| formula | space group | theory | result |
|---|---|---|---|
| Sr2BN2I | P21/m | r2SCAN | unit cell volume (Z = 4) 578.9 Å³ |
| t-HfO2 | - | r2SCAN | unit cell volume (6 atoms) 65.61 Å³ |
| Al3P2Sb | Imm2 | HSE06 | unit cell volume 277.1 Å³; number of formula units Z 2; volume per atom 23.10 Å³ |
| vaterite-type YBO3 | C2/c | HSE06 | unit cell volume 649.8 Å³; number of atoms in the cell 60 |
| Pb4H8N2S2 | C2/c | rVV10 | unit cell volume 1046 Å³; number of formula units Z 4; volume per atom 16.34 Å³ |
| ZrRhAs | F-43m | PET-OMat-S (machine-learned potential) | unit cell volume (Z = 4) 227.3 Å³; volume per atom 18.94 Å³ |
| In2AlSb3 | Imm2 | LDA | unit cell volume (Z = 2) 378.0 Å³ |
| Y3Rh2Si3 | Cmcm | r2SCAN+rVV10 | unit cell volume (Z = 4) 606.7 Å³ |
| NbCoRhCu | F-43m | r2SCAN | unit cell volume (Z = 4) 216.3 Å³ |
| HfZr5GaSb2 | Amm2 | HSE06 | unit cell volume 390.3 Å³; number of atoms in the cell 18 |
| Ca7Ge2S6 | R-3m | r2SCAN+rVV10 | unit cell volume (hexagonal axes) 1037 Å³; number of formula units Z 3 |
| Heusler Ru2MnSi | Fm-3m | BLYP | unit cell volume 215.7 Å³; number of formula units Z 4 |